Task: estimate the HSE06 result for cubic ordered RuSi₀.₅Ge₀.₅ [Fm3̄m] (periodic 1/1 multilayer).
Answer: electronic density of states near the Fermi level (within about 0.4 eV) 0.119 states/eV per atom

Q: What does PBEsol give for a neutral missing Lu atom in monoclinic LuAg₄ [C2/m] (30-atom supercell)?
A: The electronic density of states near the Fermi level (within about 0.4 eV) is 0.345 states/eV per atom.

Task: estimate the HSE06 result for substitutional Ru on the Co site in rhombohedral CoPdGe₄ [R3̄m] (substitution level 1/4).
Answer: electronic density of states near the Fermi level (within about 0.4 eV) 0.254 states/eV per atom

Q: What does TASK give for cubic FeIr₃ [Pm3̄m]?
A: The electronic density of states near the Fermi level (within about 0.4 eV) is 0.783 states/eV per atom, the spin polarization P close to the Fermi level is 16.33 % and the maximum local spin moment is 3.468 Bohr magnetons.

Q: What does WC give for hexagonal HfNiGe [P6̄m2]?
A: The electronic density of states near the Fermi level (within about 0.4 eV) is 0.502 states/eV per atom.

Task: estimate the SG4 result for substitutional Al on the Mg site in orthorhombic MgYCu [Pbcm] (substitution level 1/8).
Answer: electronic density of states near the Fermi level (within about 0.4 eV) 0.696 states/eV per atom

Q: What does LDA give for trigonal FeCo₇Pd₄ [P3m1]?
A: The electronic density of states near the Fermi level (within about 0.4 eV) is 1.216 states/eV per atom, the spin polarization P close to the Fermi level is -41.57 % and the maximum local spin moment is 2.377 Bohr magnetons.

Q: What does optPBE-vdW give for triclinic SnSeTe [P1] (keeping the WSeTe lattice)?
A: The electronic density of states near the Fermi level (within about 0.4 eV) is 0.423 states/eV per atom.

Q: What does vdW-DF3-opt2 give for monoclinic Al₂Ga₂N₃As [Cm]?
A: The electronic density of states near the Fermi level (within about 0.4 eV) is 0.056 states/eV per atom.

Q: What does r2SCAN-L give for orthorhombic Ti₂Co₃NiAl₁₀ [Amm2]?
A: The electronic density of states near the Fermi level (within about 0.4 eV) is 0.452 states/eV per atom.

Q: What does vdW-DF-C09 give for Pd3In [Pm-3m]?
A: The electronic density of states near the Fermi level (within about 0.4 eV) is 0.767 states/eV per atom.

Task: estimate the PBEsol result for substitutional Sc on the Ca site in monoclinic Ca₄AlSn₃ [C2/c] (substitution level 1/16).
Answer: electronic density of states near the Fermi level (within about 0.4 eV) 0.360 states/eV per atom

Q: What does r2SCAN+D3(BJ) give for substitutional W on the Ta site in cubic TaPdCu₄ [F4̄3m] (substitution level 1/4) (remark: doubtful: the average over energy may be far from the value at the Fermi level itself, and can even change the other way)?
A: The electronic density of states near the Fermi level (within about 0.4 eV) is 0.465 states/eV per atom.

Q: What does PBEsol give for Ca2La2Zn2Al [R-3m] (2 + 2 superlattice)?
A: The electronic density of states near the Fermi level (within about 0.4 eV) is 1.029 states/eV per atom.

Task: estimate the HSE06 result for cubic ZrRuCoGa [F4̄3m].
Answer: electronic density of states near the Fermi level (within about 0.4 eV) 0.065 states/eV per atom

Q: What does WC give for tetragonal Fe₂ZnSi [P4/mmm]?
A: The electronic density of states near the Fermi level (within about 0.4 eV) is 0.940 states/eV per atom, the spin polarization P close to the Fermi level is -50.87 % and the maximum local spin moment is 0.709 Bohr magnetons.

Q: What does r2SCAN+SOC give for substitutional Sc on the Zr site in tetragonal Zr₂Ir₆B [P4/mmm] (substitution level 1/8)?
A: The electronic density of states near the Fermi level (within about 0.4 eV) is 0.376 states/eV per atom.

Q: What does PBEsol give for rhombohedral Sb₅Ga₂P₆As [R3m] (keeping the In₅Ga₂P₆As lattice)?
A: The electronic density of states near the Fermi level (within about 0.4 eV) is 0.382 states/eV per atom.

Task: estimate the r2SCAN-L result for tetragonal ScPd₅In₄ [P4/mmm].
Answer: electronic density of states near the Fermi level (within about 0.4 eV) 0.396 states/eV per atom

Q: What does LDA give for tetragonal Hf₂Zr₂VMoNi₂ [I4mm]?
A: The electronic density of states near the Fermi level (within about 0.4 eV) is 1.172 states/eV per atom and the maximum local spin moment is 0.000 Bohr magnetons.

Task: estimate the r2SCAN result for substitutional Zn on the Ge site (4-fold site) in tetragonal Sc₂Ni₄GaGe₃ [P4̄m2] (substitution level 1/12).
Answer: electronic density of states near the Fermi level (within about 0.4 eV) 0.616 states/eV per atom

Q: What does r2SCAN give for a neutral Ca vacancy in Sr3Ca2Al5Sn [P-6m2] (33-atom cell)?
A: The electronic density of states near the Fermi level (within about 0.4 eV) is 0.444 states/eV per atom.

Task: estimate the SOGGA result for cubic InSnSb [F4̄3m] (remark: doubtful).
Answer: electronic density of states near the Fermi level (within about 0.4 eV) 0.505 states/eV per atom

Task: estimate the r2SCAN+SOC result for orthorhombic Ba₂CaZn [Cmm2].
Answer: electronic density of states near the Fermi level (within about 0.4 eV) 1.117 states/eV per atom